First-principles data

DFT-HSE06 gives V2ZnMg2O8 (I-4) (temperature: 300) a HSE06 lattice thermal conductivity κ_lat in the c direction at room temperature from the phonon Boltzmann equation of 0.92 W/m·K.
DFT-HSE06 gives VLi6Se4Br3 (R3) (temperature: 300) a HSE06 lattice thermal conductivity κ_lat in the c direction at room temperature from the phonon Boltzmann equation of 2.21 W/m·K.